Task: estimate the r2SCAN result for tetragonal AgBSe2 in #122 (remark: signs depend on the cell's orientation).
Answer: ionic Pockels tensor component r41^ion -1.12 pm/V and ionic Pockels tensor component r63^ion -0.10 pm/V

Q: What does r2SCAN give for tetragonal Ca2Ni3PtSi4 in #115?
A: The spectral reflectance R(λ) at 450 nm is 45 %, the spectral reflectance R(λ) at 550 nm is 53 %, the spectral reflectance R(λ) at 633 nm is 58 % and the spectral reflectance R(λ) at 650 nm is 59 %.

Task: estimate the r²SCAN+U result for Ba2AlCr2F11 in P32.
Answer: per-atom electron population of the occupied F(2p) states 5.7 and fluorine 2p band centre (filled states only, valence band top at zero) -5.56 eV

Task: estimate the PET-OMat-S (machine-learned potential) result for β-Co2As2O7 in C2/m (remark: doubtful: the cell is unstable against strain in DFT).
Answer: bulk modulus B0 111 GPa

Q: What does r2SCAN give for orthorhombic Ni3Pt3Al2 in #69 (remark: doubtful: the cell and its end members may not have kept one structure)?
A: The energy of mixing ΔE_mix (reference states: Ni3Al and Pt3Al, both in space group Pm-3m) is -63.21 meV per atom.

Task: estimate the r2SCAN result for orthorhombic Fr2KAm2Si4O14 in #65.
Answer: per-atom electron population of the occupied Si(3p) states 0.9, mean energy of the filled silicon 3p states measured from the Fermi level -5.66 eV, per-atom electron population of the occupied O(2p) states 5.0 and mean energy of the filled oxygen 2p states measured from the Fermi level -3.59 eV

Q: What does r2SCAN give for monoclinic Ta2Nb8Rh in #12?
A: The ε1 at 633 nm is -11 and the imaginary dielectric function ε2(633 nm) is 24.

Q: What does r2SCAN give for TbCu2Al3 in P6/mmm?
A: The bulk modulus B0 is 109 GPa.

Task: estimate the r2SCAN result for Ta2VC2 in R-3m.
Answer: density of states within about 0.2 eV of the Fermi energy 0.371 states/eV per atom

Q: What does r²SCAN with HSE06 band edges give for interstitial Li in hexagonal Li3P?
A: The (1+/0) defect level above the top of the valence band is 1.27 eV and the (1+/0) defect level below the bottom of the conduction band is 0.04 eV.

Task: estimate the r2SCAN result for ThTc4Ge2 in Cmmm.
Answer: plasma energy 3.08 eV, square root of the mean-square Fermi velocity 3.52 ×10⁵ m/s, ρ0λ product 19.4 ×10⁻¹⁶ Ω m², min. plasma freq. 1.92 eV, largest intraband plasma frequency 3.56 eV and resistivity–mean free path product along the best axis 15.1 ×10⁻¹⁶ Ω m²

Q: What does r2SCAN give for Ba2SnGe2 in Cmmm?
A: The shear modulus of elasticity is 25.8 GPa, the elastic modulus is 63.2 GPa, the lateral contraction ratio ν is 0.23, the D_calc is 5.66 g/cm^3, the bulk modulus is 38.3 GPa and the elastic anisotropy index Aᵁ is 0.23.

Q: What does r2SCAN give for orthorhombic Zr3FeIr2 in #65?
A: The Zr–Fe nearest-neighbor distance is 2.80 Å and the Zr–Ir nearest-neighbor distance is 2.82 Å.

Task: estimate the mBEEF result for BeCu2PbS4 in I-42m (remark: doubtful: it includes the strain energy of another functional's geometry).
Answer: formation energy per atom -0.46 eV atom⁻¹

Task: estimate the LDA result for Cd5SSe2Te2 in R3m.
Answer: formation energy per atom -0.38 eV atom⁻¹

Task: estimate the r²SCAN+rVV10 result for La2SbS in R-3m.
Answer: magnitude of the Sb quadrupole coupling constant 23.6 MHz, highest zero-field quadrupole resonance frequency of the Sb nuclei 7.07 MHz, principal EFG component Vzz at the S site -1.21 ×10²¹ V/m², EFG asymmetry parameter η at the S site 0.00, magnitude of the S quadrupole coupling constant 2.03 MHz and highest zero-field quadrupole resonance frequency of the S nuclei 1.01 MHz